Simulation summary

Sc6Rh5Sn in Immm; DFT-r2SCAN; mean interband ε2 from 800 to 2500 nm: 41
Sc8GeSe4S3 in R-3m; DFT-r2SCAN; mean interband ε2 from 800 to 2500 nm: 13
Sc3RuRh2Al3 in P-62m; DFT-r2SCAN; mean interband ε2 from 800 to 2500 nm: 36
Pd2PtAu6 in C2/m; DFT-r2SCAN; mean interband ε2 from 800 to 2500 nm: 30
YOs2Si2 in I4/mmm; DFT-r2SCAN; mean interband ε2 from 800 to 2500 nm: 24
Y4GeTeS2 in P2/m; DFT-r2SCAN; mean interband ε2 from 800 to 2500 nm: 7.9
LaZnGa2Al in I-4m2; DFT-r2SCAN; mean interband ε2 from 800 to 2500 nm: 37
CaTa2Rh3 in P4/mmm; DFT-r2SCAN; mean interband ε2 from 800 to 2500 nm: 37
Pd3Pt2Ag in P4/mmm; DFT-r2SCAN; mean interband ε2 from 800 to 2500 nm: 56
Ba2Pt3AgBi4 in P-4m2; r²SCAN+rVV10; mean interband ε2 from 800 to 2500 nm: 30
Ce3MnBi5 in P63/mcm; r²SCAN+rVV10; mean interband ε2 from 800 to 2500 nm: 27
Cu2Ag in I4/mmm; DFT-r2SCAN; mean interband ε2 from 800 to 2500 nm: 7.3
Sc3MgAl12 in P4/mmm; DFT-r2SCAN; mean interband ε2 from 800 to 2500 nm: 33
MoSi in P4/nmm; DFT-r2SCAN; mean interband ε2 from 800 to 2500 nm: 27
SrRh6Ge4 in P-6m2; DFT-r2SCAN; mean interband ε2 from 800 to 2500 nm: 36
Y3CuTe2 in C2/m; r²SCAN+rVV10; mean interband ε2 from 800 to 2500 nm: 23
LaPd2GeP in I4mm; DFT-r2SCAN; mean interband ε2 from 800 to 2500 nm: 20
Sc3Ni4Sn2Si2 in Immm; DFT-r2SCAN; mean interband ε2 from 800 to 2500 nm: 23
Ag3As in I4/mmm; DFT-r2SCAN; mean interband ε2 from 800 to 2500 nm: 35
Hf5Al2C3 in R-3m; DFT-r2SCAN; mean interband ε2 from 800 to 2500 nm: 22
Hf4In2CP in P-3m1; DFT-r2SCAN; mean interband ε2 from 800 to 2500 nm: 27
LaMgCd2 in Fm-3m; DFT-r2SCAN; mean interband ε2 from 800 to 2500 nm: 22
LaCo2C2 in I4/mmm; DFT-r2SCAN; mean interband ε2 from 800 to 2500 nm: 24
Ba2ScInO6 in Fm-3m; DFT-r2SCAN; mean interband ε2 from 800 to 2500 nm: 4.2
DyNiAl4 in Cmcm; DFT-r2SCAN; mean interband ε2 from 800 to 2500 nm: 37
CaAg2In in Fm-3m; DFT-r2SCAN; mean interband ε2 from 800 to 2500 nm: 24
MgTaPd14 in P4/mmm; DFT-r2SCAN; mean interband ε2 from 800 to 2500 nm: 48
Ba5SiAt4 in I4/m; r²SCAN+rVV10; mean interband ε2 from 800 to 2500 nm: 3.6
Zr2WZn in P4/mmm; DFT-r2SCAN; mean interband ε2 from 800 to 2500 nm: 33
WFeNiIr in I-4m2; DFT-r2SCAN; mean interband ε2 from 800 to 2500 nm: 39
Hf4SnAsN2 in P-6m2; DFT-r2SCAN; mean interband ε2 from 800 to 2500 nm: 33
Cu9Ag in Cmmm; DFT-r2SCAN; mean interband ε2 from 800 to 2500 nm: 2.5